Simulation summary

Compound; Space group; Method; Unit cell volume [Å³]; Number of formula units Z; Volume per atom [Å³]
Mn4N3; Cmmm; r²SCAN; 141.7; 2; 10.12